{"compound": "PdTa", "space_group": "P4/nmm", "system": "-1.6% uniaxial strain along [100]", "method": "r2SCAN", "lowest optical phonon frequency at Γ (imaginary shown as negative) [cm-1]": 131.4}
{"compound": "rutile-type ruthenium dioxide", "system": "+1.5% biaxial strain in the (110) plane", "method": "r2SCAN", "lowest optical phonon frequency at Γ (imaginary shown as negative) [cm-1]": 185.4}
{"compound": "MgHgSe2", "space_group": "P-4m2", "system": "+3.6% biaxial strain in the (001) plane, other dimensions held", "method": "HSE06", "lowest optical phonon frequency at Γ (imaginary shown as negative) [cm-1]": 47.42}
{"compound": "ordered Cd0.6Hg0.4S", "space_group": "I-4m2", "method": "r2SCAN", "lowest optical phonon frequency at Γ (imaginary shown as negative) [cm-1]": 23.57, "lattice thermal conductivity (κ_xx + κ_yy + κ_zz)/3 at 300 K [W/(m K)]": 1.504, "lattice thermal conductivity κ_⊥ (normal to c) at 300 K [W/(m K)]": 1.780, "lattice thermal conductivity (κ_xx + κ_yy + κ_zz)/3 at 300 K with one isotope per element [W/(m K)]": 1.522}
{"compound": "In4ZnSb4S", "space_group": "R3m", "method": "PET-OMat-S (machine-learned potential)", "lowest optical phonon frequency at Γ (imaginary shown as negative) [cm-1]": -35.28}
{"compound": "Au4Sc", "space_group": "I4/m", "system": "+2.4% uniaxial strain along [110], other dimensions held", "method": "r2SCAN", "lowest optical phonon frequency at Γ (imaginary shown as negative) [cm-1]": 65.20}
{"compound": "K2SiGeH6", "space_group": "Pm", "method": "r2SCAN", "lowest optical phonon frequency at Γ (imaginary shown as negative) [cm-1]": 71.27, "mean high-frequency relative permittivity": 3.557, "long-wavelength refractive index n_∞ averaged over polarisation directions": 1.886}
{"compound": "K3NaN4F2", "space_group": "Cm", "method": "PBEsol", "lowest optical phonon frequency at Γ (imaginary shown as negative) [cm-1]": 86.36}
{"compound": "NiB4", "space_group": "R-3m", "method": "r2SCAN", "lowest optical phonon frequency at Γ (imaginary shown as negative) [cm-1]": 285.7}
{"compound": "InB3Sb2As2", "space_group": "Amm2", "method": "PBEsol", "lowest optical phonon frequency at Γ (imaginary shown as negative) [cm-1]": 30.33}
{"compound": "BaZrN2", "space_group": "P4/nmm", "method": "BLYP", "lowest optical phonon frequency at Γ (imaginary shown as negative) [cm-1]": 66.14}
{"compound": "Ni4InSb", "space_group": "Cmcm", "method": "MACE-MPA-0 (machine-learned potential)", "lowest optical phonon frequency at Γ (imaginary shown as negative) [cm-1]": 70.82}
{"compound": "MgScZn", "space_group": "P-62m", "method": "r2SCAN", "lowest optical phonon frequency at Γ (imaginary shown as negative) [cm-1]": 115.0}
{"compound": "Cd5Au", "space_group": "P-62m", "method": "PBEsol", "lowest optical phonon frequency at Γ (imaginary shown as negative) [cm-1]": 59.39}
{"compound": "Pd5NiHf3Mg3", "space_group": "Cmm2", "system": "at 8 GPa", "method": "PBEsol", "lowest optical phonon frequency at Γ (imaginary shown as negative) [cm-1]": 63.36}
{"compound": "Pt7Ge", "space_group": "Fm-3m", "method": "PET-OMat-S (machine-learned potential)", "lowest optical phonon frequency at Γ (imaginary shown as negative) [cm-1]": -28.55}
{"compound": "SnPbTe2", "space_group": "R3m", "method": "HISS", "lowest optical phonon frequency at Γ (imaginary shown as negative) [cm-1]": 40.52}
{"compound": "Ga2Au2La", "space_group": "I4/mmm", "method": "PET-OMat-S (machine-learned potential)", "lowest optical phonon frequency at Γ (imaginary shown as negative) [cm-1]": 19.91}
{"compound": "ordered InP0.5As0.5", "space_group": "I-42d", "method": "LDA", "lowest optical phonon frequency at Γ (imaginary shown as negative) [cm-1]": 55.56}
{"compound": "Al2Au2SeS3", "space_group": "C2", "method": "HSE06", "lowest optical phonon frequency at Γ (imaginary shown as negative) [cm-1]": -29.94}
{"compound": "ordered Ge0.125Si0.875", "space_group": "Cm", "system": "on the lattice of SnSi7", "method": "r2SCAN", "lowest optical phonon frequency at Γ (imaginary shown as negative) [cm-1]": 108.5}
{"compound": "InVO4", "space_group": "F-43m", "method": "r2SCAN", "lowest optical phonon frequency at Γ (imaginary shown as negative) [cm-1]": -56.05}
{"compound": "Au3Ni3Mn2", "space_group": "Pmmm", "method": "MACE-MPA-0 (machine-learned potential)", "lowest optical phonon frequency at Γ (imaginary shown as negative) [cm-1]": 76.48}
{"compound": "Al2Cu3Ag", "space_group": "Cmmm", "method": "PBEsol", "lowest optical phonon frequency at Γ (imaginary shown as negative) [cm-1]": 99.27}